Computed values

Mg4Pd5Bi4 (R3m) | r²SCAN | reflection dip wavelength λ_dip 620 nm | reflectivity at the bottom of the spectral dip 34 %
monoclinic Ti₆Ir₅Zn (C2/m, no. 12) | r²SCAN | reflection dip wavelength λ_dip 480 nm | reflectivity at the bottom of the spectral dip 50 %
tetragonal Fe₄Co (I4/m, no. 87) | r²SCAN | reflection dip wavelength λ_dip 390 nm | reflectivity at the bottom of the spectral dip 49 %
Sr3Ag2O5 (Immm) | r²SCAN | reflection dip wavelength λ_dip 460 nm | reflectivity at the bottom of the spectral dip 12 %
tetragonal Ti₂Co₂Au (P4/mbm, no. 127) | r²SCAN | reflection dip wavelength λ_dip 570 nm | reflectivity at the bottom of the spectral dip 53 %
hexagonal BaPdAs (P6₃/mmc, no. 194) | r2SCAN+rVV10 | reflection dip wavelength λ_dip 660 nm | reflectivity at the bottom of the spectral dip 40 %
YbSeO4 (Cmcm) | r²SCAN | reflection dip wavelength λ_dip 740 nm | reflectivity at the bottom of the spectral dip 2 %
cubic Pr₃Tl (Pm-3m, no. 221) | r²SCAN | reflection dip wavelength λ_dip 410 nm | reflectivity at the bottom of the spectral dip 40 %
MgCu4Ge2 (R-3m) | r²SCAN | reflection dip wavelength λ_dip 480 nm | reflectivity at the bottom of the spectral dip 45 %
SrZn2Ga2 (I4/mmm) | r²SCAN | reflection dip wavelength λ_dip 630 nm | reflectivity at the bottom of the spectral dip 40 %
trigonal SrScAu₂Ga₂ (P-3m1, no. 164) | r²SCAN | reflection dip wavelength λ_dip 450 nm | reflectivity at the bottom of the spectral dip 44 %
monoclinic La₂Ag₇Al₃ (P2/m, no. 10) | r²SCAN | reflection dip wavelength λ_dip 390 nm | reflectivity at the bottom of the spectral dip 38 %
tetragonal MgNbPt₆ (P4/mmm, no. 123) | r²SCAN | reflection dip wavelength λ_dip 620 nm | reflectivity at the bottom of the spectral dip 56 %
rhombohedral Zr₂SbSe₂ (R-3m, no. 166) | r2SCAN+rVV10 | reflection dip wavelength λ_dip 400 nm | reflectivity at the bottom of the spectral dip 30 %
tetragonal Mn₂CuAl₃ (P4/mmm, no. 123) | r²SCAN | reflection dip wavelength λ_dip 500 nm | reflectivity at the bottom of the spectral dip 51 %
tetragonal Ba₂MgPt₃Sb₄ (P-4m2, no. 115) | r2SCAN+rVV10 | reflection dip wavelength λ_dip 630 nm | reflectivity at the bottom of the spectral dip 36 %
orthorhombic ZrIn₂ (Pnma, no. 62) | r²SCAN | reflection dip wavelength λ_dip 490 nm | reflectivity at the bottom of the spectral dip 49 %
cubic Ba₄YCu₃O₉ (Pm-3n, no. 223) | r²SCAN | reflection dip wavelength λ_dip 740 nm | reflectivity at the bottom of the spectral dip 5 %
Fe4Zn (I4/m) | r²SCAN | reflection dip wavelength λ_dip 480 nm | reflectivity at the bottom of the spectral dip 49 %
CaZr4Ir5 (P4/mmm) | r²SCAN | reflection dip wavelength λ_dip 490 nm | reflectivity at the bottom of the spectral dip 35 %
CaNiPdAs2 (I-4m2) | r²SCAN | reflection dip wavelength λ_dip 550 nm | reflectivity at the bottom of the spectral dip 43 %
CsCl-type GdCd (Pm-3m, no. 221) | r²SCAN | reflection dip wavelength λ_dip 420 nm | reflectivity at the bottom of the spectral dip 41 %
CrZnAl2 (I-4m2) | r²SCAN | reflection dip wavelength λ_dip 690 nm | reflectivity at the bottom of the spectral dip 44 %
orthorhombic BaPdIn₃ (Cmcm, no. 63) | r²SCAN | reflection dip wavelength λ_dip 480 nm | reflectivity at the bottom of the spectral dip 43 %